Calculated properties

Formula; Symmetry; Functional; Result
CSi7; Cm; r2SCAN; "volume of the conventional unit cell 277.4 Å³; number of atoms in the cell 16"
Al2OsW3Si6; P4/mmm; r2SCAN; "cell volume V 162.4 Å³; number of formula units Z 1"
bismuth selenobromide (BiSeBr); Pnma; r2SCAN+rVV10; cell volume (12 atoms) 357.5 Å³
Ta11Ru4; P42/mnm; PBEsol; cell volume V (Z = 2) 498.6 Å³